{"formula": "Y5Bi4Se", "sg": "I4/m", "case": "(110) surface, ending in Bi over Y", "xc": "r²SCAN+rVV10", "vacuum work function [eV]": 3.54}
{"formula": "(110)-oriented zinc-blende MnN surface", "sg": "F4̄3m", "case": "no spin", "xc": "DFT-PBEsol", "vacuum work function [eV]": 5.22}
{"formula": "(100)-oriented cubic Laves phase HoIr₂ surface", "case": "outermost layer 2 Ir, subsurface Ho", "xc": "DFT-r2SCAN", "vacuum work function [eV]": 4.70}
{"formula": "(101)-oriented Ba₄GaO surface", "sg": "P2₁/m", "case": "outermost layer Ba, subsurface Ba and Ga", "xc": "DFT-r2SCAN", "vacuum work function [eV]": 2.21}
{"formula": "(001)-oriented TbFe₂Si₂ surface", "sg": "I4/mmm", "case": "outermost layer Si, subsurface 2 Fe", "xc": "DFT-r2SCAN", "vacuum work function [eV]": 4.59}
{"formula": "Al5GeP4", "sg": "R3m", "case": "(11-20) surface", "xc": "DFT-r2SCAN", "vacuum work function [eV]": 4.76}
{"formula": "(001)-oriented SrTiVO₅ surface", "sg": "C2/c", "case": "outermost layer a half layer of O, subsurface a half layer of O and SrVO", "xc": "DFT-r2SCAN", "vacuum work function [eV]": 3.81}
{"formula": "(110)-oriented CeHfNi₂ surface", "sg": "Amm2", "case": "no spin", "xc": "DFT-r2SCAN", "vacuum work function [eV]": 3.29}
{"formula": "(112̄0)-oriented TiTa₂W₂B₄C₃ surface", "sg": "P6̄m2", "xc": "DFT-PBEsol", "vacuum work function [eV]": 4.65}
{"formula": "(100)-oriented LaIr₂GaGe surface", "sg": "P4/nmm", "case": "12.6 Å film", "xc": "DFT-HSE06", "vacuum work function [eV]": 3.71}
{"formula": "(010)-oriented ZrNb₂C₃ surface", "sg": "Immm", "case": "9.0 Å film", "xc": "DFT-r2SCAN", "vacuum work function [eV]": 3.40}
{"formula": "CuGeAsS", "sg": "R3m", "case": "(01-12) surface, ending in AsS over Ge", "xc": "DFT-r2SCAN", "vacuum work function [eV]": 5.93}
{"formula": "(100)-oriented Y₆Zn₂₃ surface", "sg": "Fm3̄m", "case": "outermost layer 4 Zn, subsurface Y₄Zn₃", "xc": "DFT-r2SCAN", "vacuum work function [eV]": 4.25}
{"formula": "Pt2AlGe", "sg": "P21/c", "case": "(001) surface", "xc": "DFT-PBEsol", "vacuum work function [eV]": 4.52}
{"formula": "B2 CoAl", "sg": "Pm-3m", "case": "(210) surface", "xc": "DFT-r2SCAN", "vacuum work function [eV]": 4.33}
{"formula": "Ba11In6O3", "sg": "I4/mcm", "case": "(101) surface, ending in Ba over Ba and In2O", "xc": "DFT-r2SCAN", "vacuum work function [eV]": 2.43}